First-principles data

r2SCAN+rVV10 gives Cu2As2Te3I2 (P-3m1) a cell volume (9 atoms) of 248.9 Å³.